Calculated properties

We ran AFQMC on zincblende GaSb and found that its cell volume V (Z = 4) is 224.9 Å³.
We ran r2SCAN on PrMgZn2 (space group Fm-3m) and found that its cell volume V is 339.0 Å³, its number of atoms in the cell is 16 and its volume per atom is 21.19 Å³.
We ran PBE+D3(BJ) on ScGaCl6 (space group R3, No. 146) and found that its cell volume V (hexagonal axes, Z = 3) is 586.3 Å³ and its volume per atom is 24.43 Å³.
We ran PBEsol on CoZrGe (space group P4/nmm, No. 129) and found that its cell volume V (Z = 2) is 91.74 Å³ and its volume per atom is 15.29 Å³.
When Sc2O3 (space group Pbcn, No. 60) is calculated with MACE-MPA-0 (machine-learned potential), the cell volume V is 230.1 Å³ and the number of formula units Z is 4.
We ran TM on MgHf3N4 (space group Pm-3m) and found that its cell volume V is 89.32 Å³ and its number of atoms in the cell is 8.
When BaIn7 (space group P4/mmm) is calculated with r2SCAN, the cell volume V is 238.3 Å³, the number of formula units Z is 1 and the volume per atom is 29.79 Å³.
We ran PET-OMAD-S (machine-learned potential) on Pb4SSe3 (space group P4/mmm, No. 123) and found that its cell volume V is 222.2 Å³ and its number of formula units Z is 1.
When CoAsS (space group Pmn21) is calculated with r2SCAN, the cell volume V (6 atoms) is 88.14 Å³.
We ran r2SCAN on Co2SrB2 (space group I4/mmm, No. 139) and found that its cell volume V is 136.3 Å³ and its number of formula units Z is 2.
We ran r2SCAN+rVV10 on Pt2LaKO6 (space group P312, No. 149) and found that its cell volume V (10 atoms) is 173.4 Å³ and its volume per atom is 17.34 Å³.
We ran SOGGA on VO (space group R-3m) and found that its cell volume V (hexagonal axes, 6 atoms) is 51.04 Å³.
We ran r2SCAN on hexagonal Ho2O3 and found that its cell volume V (5 atoms) is 65.90 Å³ and its volume per atom is 13.18 Å³.
We ran MACE-MPA-0 (machine-learned potential) on Al3Ni2Ti (space group P-3m1, No. 164) and found that its cell volume V is 82.17 Å³, its number of atoms in the cell is 6 and its volume per atom is 13.70 Å³.
When In3Pd4 (space group I4/mmm, No. 139) is calculated with r2SCAN, the cell volume V (Z = 2) is 248.2 Å³ and the volume per atom is 17.73 Å³.
When CuLi2O2 (space group Immm, No. 71) is calculated with r2SCAN, the cell volume V is 96.90 Å³ and the number of formula units Z is 2.
When In5Br4I (space group C2/m, No. 12) is calculated with PBEsol, the cell volume V is 693.8 Å³ and the number of formula units Z is 2.
When MnNi7Mg24O32 (space group Pm-3m, No. 221) is calculated with r2SCAN+U, the cell volume V is 594.6 Å³ and the number of atoms in the cell is 64.
When PdTi2Zr (space group P4/mmm, No. 123) is calculated with PET-OMAD-S (machine-learned potential), the cell volume V (Z = 1) is 68.37 Å³.
We ran r2SCAN on ZnSb2O6 (space group P4_2/mnm, No. 136) and found that its cell volume V (Z = 2) is 203.8 Å³.
When Ni3RuSi8 (space group C2/m, No. 12) is calculated with PBEsol, the cell volume V is 322.1 Å³ and the number of formula units Z is 2.
We ran WC on TaScBa2O6 (space group P4/mmm, No. 123) and found that its cell volume V (Z = 1) is 138.2 Å³.
When NiCo3Se8 (space group C2/m, No. 12) is calculated with r2SCAN+rVV10, the cell volume V (24 atoms) is 427.8 Å³ and the volume per atom is 17.82 Å³.
When ZnSc6Se2 (space group P-62m, No. 189) is calculated with PBEsol, the cell volume V is 175.8 Å³ and the number of atoms in the cell is 9.
We ran PBE on MnCuSeBr (space group P4/nmm, No. 129) and found that its cell volume V (Z = 2) is 212.1 Å³ and its volume per atom is 26.51 Å³.
We ran WC on Zn2CdSSe2 (space group Imm2, No. 44) and found that its cell volume V (Z = 2) is 275.3 Å³.
When MoZnSrBaO6 (space group F-43m, No. 216) is calculated with PBEsol, the cell volume V is 508.6 Å³, the number of atoms in the cell is 40 and the volume per atom is 12.72 Å³.
When SnCaN2 (space group I-42d, No. 122) is calculated with r2SCAN, the cell volume V is 252.5 Å³ and the number of atoms in the cell is 16.
We ran PBEsol on Sc2InS (space group C2/m) and found that its cell volume V (8 atoms) is 161.7 Å³.
We ran r2SCAN+rVV10 on AlCs3O3 (space group P2_1/c, No. 14) and found that its cell volume V is 639.5 Å³ and its number of atoms in the cell is 28.
We ran MACE-MPA-0 (machine-learned potential) on TaAgO3 (space group Cmcm, No. 63) (remark: doubtful: it relaxed to a cell whose proportions differ from the given one's by over 8%) and found that its cell volume V is 367.5 Å³ and its number of formula units Z is 4.
We ran MACE-MPA-0 (machine-learned potential) on TiSi2C2Sn (space group P3m1, No. 156) and found that its cell volume V is 84.23 Å³, its number of atoms in the cell is 6 and its volume per atom is 14.04 Å³.